Simulation summary

r²SCAN+U+rVV10 gives MgCr<sub>2</sub>O<sub>4</sub> (magnesium chromite) (space group Fd-3m) a unit cell volume (Z = 8) of 577.4 Å³. r²SCAN+rVV10 gives AgLa<sub>3</sub>O (space group Pnma) a conventional cell volume of 507.8 Å³ and a number of formula units Z of 4. SevenNet-0+D3(BJ) (machine-learned potential) gives inverse spinel magnesium gallate (space group Imma) a unit cell volume of 288.8 Å³ and a number of formula units Z of 4. DFT-PBEsol predicts that AgPS<sub>3</sub> (space group Immm) has a conventional cell volume of 468.4 Å³ and a number of atoms in the cell of 20. DFT-PBEsol gives Zr6Ti4CuAg (space group I4/mmm) a unit cell volume of 456.9 Å³ and a number of atoms in the cell of 24. MACE-MPA-0 (machine-learned potential) predicts that GaAl<sub>2</sub>In<sub>3</sub>N<sub>5</sub>As (space group Cm) has a unit cell volume (Z = 2) of 359.2 Å³ and a volume per atom of 14.97 Å³. vdW-DF-cx predicts that AlGaCu<sub>2</sub>O<sub>4</sub> (space group P-6m2) has a unit cell volume of 167.9 Å³ and a number of formula units Z of 2. DFT-r2SCAN predicts that GaAl<sub>2</sub>Co<sub>3</sub>Mn<sub>3</sub>Ta<sub>3</sub> (space group Imm2) has a unit cell volume (24 atoms) of 307.5 Å³. PET-MAD-S 1.6 (machine-learned potential) gives InGaAl2Sb4 (space group Amm2) a volume of the unit cell of 491.2 Å³ and a number of atoms in the cell of 16. DFT-r2SCAN predicts that Ti<sub>5</sub>Li<sub>11</sub>O<sub>16</sub> (space group P-1) has a cell volume of 565.1 Å³ and a number of formula units Z of 2. DFT-r2SCAN predicts that BaMoO<sub>4</sub> (barium molybdate) (space group P2<sub>1</sub>/m) has a unit cell volume (12 atoms) of 206.4 Å³. r²SCAN+rVV10 predicts that NbPSe<sub>3</sub> (space group R-3) has a unit cell volume (hexagonal axes) of 663.0 Å³, a number of atoms in the cell of 30 and a volume per atom of 22.10 Å³. DFT-r2SCAN predicts that CoMgNaH<sub>6</sub> (space group F-43m) has a unit cell volume of 282.6 Å³, a number of atoms in the cell of 36 and a volume per atom of 7.850 Å³. DFT-r2SCAN predicts that Al<sub>6</sub>YLa (space group P-6m2) has a unit cell volume (Z = 1) of 168.2 Å³ and a volume per atom of 21.03 Å³. r²SCAN+rVV10 predicts that GeNb2Te4 (space group P21/c) has a unit cell volume (14 atoms) of 373.4 Å³. PET-MAD-S 1.6 (machine-learned potential) gives Zr<sub>3</sub>HfBe<sub>8</sub> (space group Fmmm) a unit-cell volume of 650.1 Å³ and a number of atoms in the cell of 48.